{"formula": "La2IrBr", "sg": "R-3m", "xc": "r2SCAN+rVV10", "average La Bader charge [e]": 1.44, "average Ir Bader charge [e]": -2.03, "average Br Bader charge [e]": -0.85}
{"formula": "Nb8Ru", "sg": "No. 139", "xc": "PET-OMat-S (machine-learned potential)", "remark": "without LO-TO splitting", "ω_max(Γ) [1/cm]": 217}
{"formula": "La2ZrSe5", "sg": "No. 62", "case": "at 600 K", "xc": "r2SCAN+rVV10", "κ_ph [W/(m·K)]": 0.94, "phonon thermal conductivity of the isotopically pure crystal [W/(m·K)]": 0.95, "phonon thermal conductivity for a grain size of 100 nm [W/(m·K)]": 0.85, "thermal diffusivity α (lattice only) [mm²/s]": 0.57, "constant-volume heat capacity [MJ/(m³ K)]": 1.65, "specific-heat-weighted anharmonic phonon linewidth in percent of frequency": 3.4}
{"formula": "Tl2TeBr2Cl4", "sg": "No. 87", "xc": "r2SCAN+rVV10", "number of 6s electrons per thallium atom in filled states": 2.0, "Tl 6s-band center vs. VBM (occupied states) [eV]": -3.50, "number of 6p electrons per thallium atom in filled states": 0.7, "number of 5s electrons per tellurium atom in filled states": 2.0, "Te 5s-band center vs. VBM (occupied states) [eV]": -10.66, "number of 5p electrons per tellurium atom in filled states": 2.7}
{"formula": "AgSCN", "sg": "C2/c", "case": "(10-1) surface, ending in S over C, from the bulk band edges", "xc": "HSE06 hybrid DFT", "E_vac − E_CBM [eV]": 2.95}
{"formula": "ScMg2", "sg": "I4/mmm", "xc": "r2SCAN meta-GGA", "PDOS(E_F) of scandium 3d orbitals per eV per atom of Sc": 1.44}
{"formula": "YScOsO6", "sg": "P-31c", "xc": "HSE06 hybrid DFT", "calculated E_g (direct) [eV]": 0.60}
{"formula": "CaCoP", "sg": "P4/nmm", "xc": "r2SCAN+rVV10", "ρλ product along the least favorable axis [×10⁻¹⁶ Ω m²]": 36.5, "transport spin polarization P_t [%]": 22}
{"formula": "B2 TmAu", "xc": "r2SCAN meta-GGA", "shear modulus [GPa]": 38.5, "modulus of elasticity in tension [GPa]": 103, "Poisson's ratio": 0.34, "mass density [g cm⁻³]": 13.9, "bulk modulus B [GPa]": 104, "universal anisotropic index": 0.03}
{"formula": "BaCaSbBr", "sg": "No. 166", "xc": "HSE06 hybrid DFT", "calculated energy band gap [eV]": 2.61}
{"formula": "GaBP2", "sg": "No. 115", "xc": "WC", "formation energy from the elements [eV atom⁻¹]": -0.18}
{"formula": "LaRu2Al10", "sg": "No. 63", "xc": "r2SCAN meta-GGA", "shear modulus [GPa]": 79.9, "modulus of elasticity in tension [GPa]": 196, "Poisson's ratio": 0.23, "mass density [g cm⁻³]": 4.72, "bulk modulus B [GPa]": 119, "universal anisotropic index": 0.12}